Calculated properties

lanthanum rhodium iridium oxide (LaRhIrO6) (space group P-31c, #163) was studied in DFT-r2SCAN, where its net moment equals 0.00 μB per atom.
CrRu3 intermetallic (space group Pmm2, #25) was studied in DFT-r2SCAN, where its net moment equals 0.00 μB per atom.
chromium manganese carbide (Cr2Mn21C6) (space group P1, #1) was studied in DFT-r2SCAN, where its net moment equals 0.11 μB per atom.
Within DFT-r2SCAN, tungsten molybdenum antimonide (W16Mo15Sb) (space group Immm, #71) is found to have a net moment of 0.00 μB per atom.
Within r2SCAN+rVV10, Y5AlBi2 intermetallic (space group Pbam, #55) is found to have a net moment of 0.30 μB per atom.
Within r2SCAN+U, lead manganese tungsten oxide (Pb2MnWO6) (space group Fm-3m, #225) is found to have a net moment of 0.00 μB per atom.
Within OFR2, D019 Ni3In (magnetic moments reversed on every other (0001) plane) is found to have a net moment of 0.00 μB per atom.
A nanosheet of titanium vanadium tin sulfide (Ti2VSn2S10) (space group C2/m, #12) (thickness of 2 layers) was studied in rVV10, where its net moment equals 0.07 μB per atom.
Within r2SCAN+rVV10, CsInSb4 (space group Fdd2) is found to have a net moment of 0.00 μB per atom.
lanthanum palladium germanide (La3PdGe3) (space group C2/m, #12) was studied in DFT-r2SCAN, where its net moment equals 0.00 μB per atom.
Sc6C2S (space group P-31m, #162) was studied in DFT-r2SCAN, where its net moment equals 0.00 μB per atom.
copper vanadium oxide (Cu3VO4) (space group I-42m, #121) was studied in DFT-r2SCAN, where its net moment equals 0.00 μB per atom.
(NH4)2CuBr4·2H2O (space group P42/mnm, #136) was studied in r2SCAN+rVV10, where its net moment equals 0.05 μB per atom.
Within PBEsol+U, CuZn2P2O8 (space group P-1) is found to have a net moment of 0.08 μB per atom.
Within DFT-r2SCAN, calcium manganese nitride (Ca2MnN3) (space group Cmce, #64) is found to have a net moment of 0.00 μB per atom.
Within DFT-r2SCAN, lead yttrium oxide (PbYO) (space group P4/nmm, #129) is found to have a net moment of 0.00 μB per atom.
Within B3LYP, Pb8Ti15SiO48 (space group Cm, #8) is found to have a net moment of 0.00 μB per atom.
rhodium gallium boride (Rh5GaB2) (space group Immm, #71) was studied in DFT-r2SCAN, where its net moment equals 0.00 μB per atom.
GeSi7 (space group P-43m) was studied in DFT-HSE06, where its net moment equals 0.00 μB per atom.
Within DFT-r2SCAN, Sc3Si (space group Pnma) is found to have a net moment of 0.00 μB per atom.
Within DFT-r2SCAN, La4ThO5Te3 (space group P4/nmm) is found to have a net moment of 0.00 μB per atom.
CoNi3Ga intermetallic (space group R-3m, #166) was studied in DFT-r2SCAN, where its net moment equals 0.52 μB per atom.
yttrium manganese boride (YMnB) (space group P4/nmm, #129) was studied in DFT-r2SCAN (remark: the magnetic order is undecided), where its net moment equals 0.69 μB per atom.
Within DFT-r2SCAN, cesium gadolinium copper sulfide (CsGd2Cu3S5) (space group Cmcm, #63) is found to have a net moment of 0.00 μB per atom.
Within DFT-r2SCAN, V11Cr intermetallic (space group Cmmm, #65) is found to have a net moment of 0.00 μB per atom.
Fe5GeB2 (space group I4/mcm, #140) was studied in DFT-r2SCAN, where its net moment equals 1.46 μB per atom.
hafnium zirconium vanadium nitride (Hf2ZrVN4) (space group Pmmm, #47) (at the lattice parameters of Hf2ZrTiN4) was studied in MS1, where its net moment equals 0.27 μB per atom.
Within DFT-r2SCAN, Hf4Co2AsP (space group Pm, #6) is found to have a net moment of 0.00 μB per atom.
Sc6PtAs2 (space group P-62m) was studied in DFT-r2SCAN, where its net moment equals 0.52 μB per atom.
Ir3Co intermetallic (space group I4/mmm, #139) (+2% strain along the [001] axis, no transverse cell relaxation) was studied in DFT (LDA), where its net moment equals 0.12 μB per atom.
Ba4In2N (space group I41/amd) was studied in DFT-r2SCAN, where its net moment equals 0.11 μB per atom.
Within DFT-r2SCAN, Sr4Ru3O10 (space group Cmce) (remark: the magnetic order is undecided) is found to have a net moment of 0.35 μB per atom.